Calculated properties

crystal & symmetry & case & method & remark & result \\
\hline
monoclinic Sc$_{3}$YO$_{6}$ & P2$_{1}$/m & Va$_{Sc}$, 2e site at (0.45, 0.25, 0.33), most favorable growth conditions for the defect & r2SCAN with HSE06 band edges & further charges may be stable & ΔE$_{f}$(q = +3) with the Fermi energy at the VBM 4.98 eV; ΔE$_{f}$(q = +1) with the Fermi energy at the VBM 4.49 eV; ΔE$_{f}$(q = 0) with the Fermi energy at the VBM 5.64 eV; ΔE$_{f}$(q = -1) with the Fermi energy at the VBM 6.02 eV; ΔE$_{f}$(q = -2) with the Fermi energy at the VBM 6.83 eV; ΔE$_{f}$(q = -3) with the Fermi energy at the VBM 8.17 eV \\
tetragonal Li$_{8}$AuCu & I4$_{1}$/a & - & optPBE-vdW & - & average DOS within approximately ±0.4 eV of the Fermi level 0.372 states/eV per atom \\
rhombohedral Sn$_{2}$Rh$_{7}$La$_{3}$ & R-3m & - & r²SCAN & - & 5d-projected local density of states at the Fermi level per eV per lanthanum atom 0.70; 4f-projected local density of states at the Fermi level per eV per lanthanum atom 0.098; 4d-projected local density of states at the Fermi level per eV per rhodium atom 0.98; 5s-projected local density of states at the Fermi level per eV per tin atom 0.049; 5p-projected local density of states at the Fermi level per eV per tin atom 0.60 \\
rhombohedral Ga$_{2}$GeTe & R-3m & - & WC & doubtful: it includes the strain energy of another functional's geometry & enthalpy of formation 0.0 eV per atom \\
monoclinic Ir$_{3}$NiSi$_{4}$ & Pm & - & r²SCAN & - & volume 14 Å³ per atom \\
glassy Al$_{0.5}$Si$_{0.5}$O$_{0.968}$N$_{0.521}$ & - & - & r2SCAN+rVV10 & a learned potential made the glass & Cahill minimum lattice thermal conductivity at 300 K 1.4 W m-1 K-1; Cahill–Pohl κ$_{min}$ in the high-temperature limit 1.9 W m-1 K-1; longitudinal sound velocity v$_{l}$ 8.23 km/s; transverse sound velocity 4.65 km/s \\
Mg2Ag5Au5 & C2/m & - & r²SCAN & - & V$_{zz}$ at the Mg nucleus 0.45 ×10²¹ V/m²; magnesium electric field gradient (EFG) asymmetry parameter 0.18; Mg quadrupolar coupling magnitude 2.16 MHz; highest ν$_{NQR}$(Mg) 0.643 MHz \\
triclinic TlGeF$_{3}$ & P1 & - & r²SCAN & - & net magnetic moment μ 0.0 μ_B/atom \\